First-principles data

Calculations on CaP3 (P-1) with HSE06 with spin–orbit coupling yield a smallest principal value of intrinsic σ/τ at 300 K of 0.0011 ×10¹⁸ per Ω m s, a smallest principal value of intrinsic σ/τ at 600 K of 0.084 ×10¹⁸ per Ω m s and a smallest principal value of intrinsic σ/τ at 900 K of 0.46 ×10¹⁸ per Ω m s.

Calculations on a V(Sb) center in KSb (P21/c, monoclinic) (at (0.32, 0.6, 0.29), Wyckoff 4e, for the growth condition that minimizes the defect's E_f) with r²SCAN+rVV10 with HSE06 band edges (remark: further charges may be stable) yield an E_form at the VBM (q = +1) of 0.07 eV, an E_form at the VBM (q = 0) of 0.82 eV and an E_form at the VBM (q = -1) of 1.56 eV.